InAl2N3 in Cmc21
functional: DFT (r2SCAN)
conventional cell volume (24 atoms): 284.4 Å³
volume per atom: 11.85 Å³

Ti2MoZnC2 in P-3m1
functional: DFT (r2SCAN)
unit cell volume: 147.5 Å³
number of atoms in the cell: 12
volume per atom: 12.29 Å³

CsTaSe3 in P6_3/mmc
functional: DFT-PBE
conventional cell volume: 322.6 Å³
number of formula units Z: 2

CsK(ClO4)2 in P21/m
functional: DFT (r2SCAN)
unit cell volume: 415.9 Å³
number of atoms in the cell: 24
volume per atom: 17.33 Å³

Mn3Co4Si in I4/mmm
functional: r2SCAN+rVV10
unit cell volume (Z = 2): 177.7 Å³
volume per atom: 11.10 Å³

VTaC2 in P4/mmm
functional: DFT-PBE
conventional cell volume (Z = 1): 41.20 Å³

bcc Au
functional: SCAN
unit cell volume: 34.83 Å³
number of atoms in the cell: 2

KSrSb in P63/mmc
functional: DFT (LDA)
conventional cell volume: 196.0 Å³
number of formula units Z: 2

AlInGa2P4 in I-42m
functional: PBE+D3(BJ)
unit cell volume (16 atoms): 348.7 Å³

BaBeSe2 in P3m1
functional: DFT (LDA)
unit cell volume (4 atoms): 109.5 Å³

FePt3 in P6_3/mmc
functional: DFT (r2SCAN)
cell volume (Z = 2): 117.8 Å³

K2NiAs2 in Cmcm
functional: DFT (r2SCAN)
unit cell volume (20 atoms): 527.0 Å³

Sn2SSe3 in P3m1
functional: PBE+D3(BJ)
cell volume: 148.1 Å³
number of formula units Z: 1

YFe in P6_3/mmc
functional: DFT (r2SCAN)
unit-cell volume: 80.60 Å³
number of formula units Z: 2

BaScAuTe3 in Cmcm
functional: hybrid DFT (HSE06)
unit cell volume (24 atoms): 730.4 Å³

NiAs-type IrSn in P63/mmc
functional: DFT-PBEsol
cell volume (Z = 2): 76.76 Å³